First-principles data

Q: What does DFT (r2SCAN) give for Sc3GaO6 (space group Cmc21)?
A: The r2SCAN Boltzmann-transport lattice thermal conductivity κ<sub>l</sub> along the best-conducting direction at 300 K is 5.59 W/m·K.

Q: What does DFT (r2SCAN) give for Sr<sub>2</sub>Ga<sub>3</sub>Si<sub>4</sub> (strontium gallium silicide) (space group No. 36)?
A: The magnetization M is 0.00 μ_B/atom.

Q: What does DFT (r2SCAN) give for intermetallic EuHgSn (space group No. 186)?
A: The upper limit of the phonon spectrum is 143 cm⁻¹, the phonon band center is 84 cm⁻¹, the Debye temperature from the mean phonon frequency is 162 K, the maximum phonon gap width Δω<sub>max</sub> is 12 cm⁻¹, the vibrational zero-point energy is 15.7 meV per atom and the specific heat at constant volume at 298 K is 0.156 J/g·K.

Q: What does PET-OMAD-S (machine-learned potential) give for Hg<sub>2</sub>BiSbAs<sub>2</sub> (space group No. 7) (superlattice with 2/2 periodicity)?
A: The ΔH<sub>f</sub> is 0.07 eV/atom.

Q: What does hybrid DFT (HSE06) give for the (10-10) surface of sederholmite (NiSe) (Se termination above 2 Ni, from the bulk band edges)?
A: The conduction band minimum below the vacuum level is 4.66 eV.

Task: estimate the r²SCAN shifted to the HSE06 gap result for Li<sub>2</sub>MnPoO<sub>6</sub> (space group No. 34).
Answer: E<sub>onset</sub> (direct absorption, α = 1/μm) 2.90 eV, computed onset–gap separation (E<sub>onset</sub> − E<sub>gap</sub>) 0.15 eV, E<sub>onset</sub> (direct absorption, α = 10/μm) 3.12 eV, absorption coefficient at 589 nm from direct transitions 0.00 per μm and maximum theoretical PV efficiency for a 0.5-micrometer-thick absorber (direct absorption only) 5.5 %

Q: What does DFT (r2SCAN) give for intermetallic Sc<sub>8</sub>Fe<sub>2</sub>Pd (space group No. 12)?
A: The N_3d(E<sub>F</sub>) of Sc in states/(eV·Sc atom) is 0.64, the N_3d(E<sub>F</sub>) of Fe in states/(eV·Fe atom) is 0.40 and the N_4d(E<sub>F</sub>) of Pd in states/(eV·Pd atom) is 0.072.

Q: What does DFT (r2SCAN) give for W<sub>2</sub>Fe<sub>21</sub>P<sub>6</sub> (tungsten iron phosphide) (space group No. 225)?
A: The minimum Fe–P interatomic distance is 2.20 angstrom, the Fe–Fe nearest-neighbor distance is 2.40 angstrom and the minimum W–Fe interatomic distance is 2.41 angstrom.